First-principles data

hexagonal YGaSn (space group #191), in the PuGaSn lattice / AM05 / D(E) averaged from about 0.2 eV below to about 0.2 eV above E_F: 0.491 states/eV per atom
AgZn (space group Cmmm) / r2SCAN / mean Bader atomic volume of silver: 17.8 Å^3 / mean Bader atomic volume of zinc: 13.3 Å^3